DFT results

| Compound | Space group | Theory | Result |
|---|---|---|---|
| tetragonal Sr2Sn2Bi | #127 | r²SCAN+rVV10 | field gradient Vzz (Bi) -80.5 ×10²¹ V/m²; field gradient's asymmetry (Bi) 0.00; quadrupole coupling size (Bi) 822 MHz; highest NQR line (Bi) 137 MHz |
| tetragonal SrBi2Cu2O4Se2 | #139 | r²SCAN+rVV10 | field gradient Vzz (Sr) -9.20 ×10²¹ V/m²; field gradient's asymmetry (Sr) 0.00; quadrupole coupling size (Sr) 67.8 MHz; highest NQR line (Sr) 11.3 MHz; field gradient Vzz (Bi) -25.4 ×10²¹ V/m²; field gradient's asymmetry (Bi) 0.00 |
| tetragonal BiOSe | #139 | DFT (r2SCAN) | field gradient Vzz (Bi) -4.65 ×10²¹ V/m²; field gradient's asymmetry (Bi) 0.00; quadrupole coupling size (Bi) 47.4 MHz; highest NQR line (Bi) 7.90 MHz; field gradient Vzz (O) -0.73 ×10²¹ V/m²; field gradient's asymmetry (O) 0.00 |
| orthorhombic VCrP2 | #26 | DFT (r2SCAN) | field gradient Vzz (V) 3.54 ×10²¹ V/m²; field gradient's asymmetry (V) 0.83; quadrupole coupling size (V) 4.45 MHz; highest NQR line (V) 0.883 MHz; field gradient Vzz (Cr) -0.87 ×10²¹ V/m²; field gradient's asymmetry (Cr) 0.51 |
| ScZr | Pmmn | DFT (r2SCAN) | field gradient Vzz (Sc) 2.81 ×10²¹ V/m²; field gradient's asymmetry (Sc) 0.91; quadrupole coupling size (Sc) 15.0 MHz; highest NQR line (Sc) 2.92 MHz; field gradient Vzz (Zr) 5.73 ×10²¹ V/m²; field gradient's asymmetry (Zr) 0.54 |
| triclinic C15H17N3O2S | #2 | r²SCAN+rVV10 | field gradient Vzz (S) 19.4 ×10²¹ V/m²; field gradient's asymmetry (S) 0.96; quadrupole coupling size (S) 32.5 MHz; highest NQR line (S) 18.6 MHz |
| trigonal BaCaAu2P2 | #164 | DFT (r2SCAN) | field gradient Vzz (Ba) -5.38 ×10²¹ V/m²; field gradient's asymmetry (Ba) 0.00; quadrupole coupling size (Ba) 30.7 MHz; highest NQR line (Ba) 15.3 MHz; field gradient Vzz (Ca) 0.00 ×10²¹ V/m²; field gradient Vzz (P) -6.62 ×10²¹ V/m² |
| orthorhombic IrInSn2 | #63 | DFT (r2SCAN) | field gradient Vzz (In) 23.3 ×10²¹ V/m²; field gradient's asymmetry (In) 0.60; quadrupole coupling size (In) 436 MHz; highest NQR line (In) 70.4 MHz; field gradient Vzz (Sn) 8.79 ×10²¹ V/m²; field gradient's asymmetry (Sn) 0.00 |
| Cu3(TeO3)2F2 | C2/m | r²SCAN+U+rVV10 | field gradient Vzz (Te) -44.2 ×10²¹ V/m²; field gradient's asymmetry (Te) 0.36; field gradient Vzz (F) 7.69 ×10²¹ V/m²; field gradient's asymmetry (F) 0.30 |
| orthorhombic Fe2AsP | #26 | DFT (r2SCAN) | field gradient Vzz (As) -8.94 ×10²¹ V/m²; field gradient's asymmetry (As) 0.16; quadrupole coupling size (As) 67.2 MHz; highest NQR line (As) 33.7 MHz; field gradient Vzz (P) -4.25 ×10²¹ V/m²; field gradient's asymmetry (P) 0.44 |
| monoclinic Mg3Pd6Al | #11 | DFT (r2SCAN) | field gradient Vzz (Al) -0.89 ×10²¹ V/m²; field gradient's asymmetry (Al) 0.56; quadrupole coupling size (Al) 3.17 MHz; highest NQR line (Al) 0.901 MHz |
| Zr3Co2IrGa3 | P-62m | DFT (r2SCAN) | field gradient Vzz (Zr) 1.56 ×10²¹ V/m²; field gradient's asymmetry (Zr) 0.32; quadrupole coupling size (Zr) 6.62 MHz; highest NQR line (Zr) 1.95 MHz; field gradient Vzz (Co) 9.06 ×10²¹ V/m²; field gradient's asymmetry (Co) 0.00 |